Simulation summary

At the r2SCAN+rVV10 and r2SCAN level, Al2CaTe4 in P4/nbm shows a Fröhlich coupling constant α for electrons of 0.751, a polaron binding energy E_pol (electron) of 19 meV, an electron-polaron mass m_pol of 0.31 m₀, a dimensionless Fröhlich hole–phonon coupling constant of 1.03, a stabilisation energy of the hole polaron of 27 meV and a polaron mass for holes of 0.62 m₀.
According to r2SCAN, LaNO2Zr in Pnma has a Fröhlich coupling constant α for electrons of 1.65, a polaron binding energy E_pol (electron) of 117 meV, an electron-polaron mass m_pol of 0.82 m₀ and a mean LO phonon frequency ω_LO of 70 meV.
At the r2SCAN+rVV10 and r2SCAN level, CuGaI4 in I-4 shows a Fröhlich coupling constant α for electrons of 1.09, a polaron binding energy E_pol (electron) of 20 meV, an electron-polaron mass m_pol of 0.93 m₀, a dimensionless Fröhlich hole–phonon coupling constant of 1.46, a stabilisation energy of the hole polaron of 27 meV and a polaron mass for holes of 1.8 m₀.
According to r2SCAN, Pt2SSe in P-4m2 has a Fröhlich coupling constant α for electrons of 0.219, a polaron binding energy E_pol (electron) of 3.2 meV, an electron-polaron mass m_pol of 0.87 m₀ and a mean LO phonon frequency ω_LO of 14 meV.
According to r2SCAN, anti-bixbyite Mg3N2 has a Fröhlich coupling constant α for electrons of 0.621, a polaron binding energy E_pol (electron) of 50 meV, an electron-polaron mass m_pol of 0.24 m₀ and a mean LO phonon frequency ω_LO of 80 meV.
According to r2SCAN, CaYCuSeS2 in Cmcm has a Fröhlich coupling constant α for electrons of 1.89, a polaron binding energy E_pol (electron) of 64 meV, an electron-polaron mass m_pol of 1.3 m₀, a dimensionless Fröhlich hole–phonon coupling constant of 2.01, a stabilisation energy of the hole polaron of 69 meV and a polaron mass for holes of 1.6 m₀.
At the r2SCAN level, BaLa2S5Zn in I4/mcm shows a Fröhlich coupling constant α for electrons of 1.77, a polaron binding energy E_pol (electron) of 57 meV, an electron-polaron mass m_pol of 0.77 m₀ and a mean LO phonon frequency ω_LO of 32 meV.
At the r2SCAN+rVV10 and r2SCAN level, OSnSrTe in Pnma shows a Fröhlich coupling constant α for electrons of 1.89, a polaron binding energy E_pol (electron) of 45 meV, a dimensionless Fröhlich hole–phonon coupling constant of 1.85, a stabilisation energy of the hole polaron of 43 meV and a mean LO phonon frequency ω_LO of 23 meV.